Calculated properties

* SrY(BO3)2 (R-3): r2SCAN real relative permittivity (n² − k²) at 633 nm 1.5, absorptive part ε_2 of the complex permittivity for 633 nm light 1.0
* Au1 Ru3 Sc4 (P4/mmm): r2SCAN real relative permittivity (n² − k²) at 633 nm -3.5, absorptive part ε_2 of the complex permittivity for 633 nm light 14
* niobium arsenide (I4_1md): r2SCAN real relative permittivity (n² − k²) at 633 nm 9.3, absorptive part ε_2 of the complex permittivity for 633 nm light 22
* Bi1 Ge2 Pd9 (P4/mmm): r2SCAN real relative permittivity (n² − k²) at 633 nm -7.7, absorptive part ε_2 of the complex permittivity for 633 nm light 40
* V4ZnC3 (P63/mmc): r2SCAN real relative permittivity (n² − k²) at 633 nm -2.5, absorptive part ε_2 of the complex permittivity for 633 nm light 25
* Au1 Cu1 Si1 (F-43m): r2SCAN real relative permittivity (n² − k²) at 633 nm -16, absorptive part ε_2 of the complex permittivity for 633 nm light 2.2
* Ca1 Cu2 Ni1 (R3m): r2SCAN real relative permittivity (n² − k²) at 633 nm -6.3, absorptive part ε_2 of the complex permittivity for 633 nm light 13
* HfZn2Ge2 (Cmcm): r2SCAN real relative permittivity (n² − k²) at 633 nm 4.0, absorptive part ε_2 of the complex permittivity for 633 nm light 32
* Ca1 La1 Pt10 (Pmmm): r2SCAN real relative permittivity (n² − k²) at 633 nm -9.6, absorptive part ε_2 of the complex permittivity for 633 nm light 24
* Al4 Ni3 Pt1 (R3): r2SCAN real relative permittivity (n² − k²) at 633 nm 5.6, absorptive part ε_2 of the complex permittivity for 633 nm light 15
* Ge3 Sr2 Zn1 (Fmmm): r2SCAN real relative permittivity (n² − k²) at 633 nm 6.0, absorptive part ε_2 of the complex permittivity for 633 nm light 9.6
* As1 Pd2 Si1 Sr1 (I4mm): r2SCAN real relative permittivity (n² − k²) at 633 nm -1.9, absorptive part ε_2 of the complex permittivity for 633 nm light 12